RhCoLa2Ge4 (Amm2) / r²SCAN / ω_p 2.71 eV / rms electron group velocity at E_F 3.71 ×10⁵ m/s / ρλ 27.8 ×10⁻¹⁶ Ω m² / ω_p,min 1.72 eV / maximum plasma frequency 3.44 eV / ρλ product along the best axis 18.8 ×10⁻¹⁶ Ω m²
ThCe3Cs4Te8 (R-3m) / HSE / calculated band gap E_g 0.0 eV
Pr4FeSn8 (Pmm2) / PBEsol+DMFT at 600 K with a fixed double counting (remark: 4f levels left out) / magnetic-ion character at the poorer band edge in DMFT, set to 0 if gapless or if a wide band determines the gap 0.00 %
Pd6Ca2B (P4/mmm) / r²SCAN / formation energy -0.6 eV per atom
cubic lead titanate (100) covered by fcc platinum (100) / r2SCAN+rVV10 / minimum atom–atom distance between film and substrate 2.12 angstrom / interface dipole (ID) 1.61 eV
Ni2Mn3 (Immm) / PET-OMat-S (machine-learned potential) / B_0 160 GPa
FeCu2GeS4 (I-42m), T/K = 600 / r²SCAN / cubic anharmonic force as a percentage of the harmonic force at classical thermal displacements 29 / four-phonon scattering as a percentage of all scattering of heat-carrying phonons 23 / tunnelling contribution as a percentage of thermal conductivity 5
monoclinic BiBa2SbO6, H_i center, growth conditions giving the lowest defect formation energy / r2SCAN with HSE06 band edges / energy of formation for net charge -1 with the electron chemical potential at the VBM 4.50 eV
4H-SiC (P63mc), N_i–O_i pair / HSE (remark: N_i–O_i can rearrange into a lower defect; the host may rearrange around N_i–O_i(+1); N_i can rearrange into a lower defect) / E_bind for N_i[+] + O_i[0] → (N_i-O_i)[+] (> 0 is attractive) 2.14 eV
orthorhombic LaTiO3 (Pnma) / r²SCAN / density 6.27 g/cm3 / energy relative to the most stable decomposition products -18 meV atom⁻¹ / cohesive energy E_c 6.95 eV per atom / density of states at the Fermi level 0.09 per eV per atom
CrSCl (Pmmn) / PBEsol+DMFT / largest persistent d-electron local moment in the paramagnet 3.126 μB / largest instantaneous d-shell magnetic moment 3.323 μB
BaAgInTe3 (P21/m) / r2SCAN+rVV10 / electron density-of-states effective mass 0.21 m₀ / N_c at room temperature 2.3e+18 cm⁻³ / splitting between the lowest and second-lowest conduction bands 0.54 eV / effective mass of holes 0.62 m₀ / hole density-of-states effective mass 1.2 m₀ / N_v at room temperature 3.2e+19 cm⁻³
Ag2Cu2Sn (I4mm) / r²SCAN / formation energy 0.2 eV per atom
Ta2TiBa3O9 (P-1) / r2SCAN+U / mean atoms-in-molecules (AIM) charge on Ba 1.58 e / mean atoms-in-molecules (AIM) charge on Ti 1.82 e / mean atoms-in-molecules (AIM) charge on Ta 2.88 e / mean atoms-in-molecules (AIM) charge on O -1.37 e
Ga2Au2LaSr (P-3m1) / GGA-PBEsol / minimum optical phonon frequency ω_min at the Γ point (imaginary modes negative) 59.72 cm^-1
Sc3Cu2 (P-3m1) / LDA / calculated band gap E_g 0.0 eV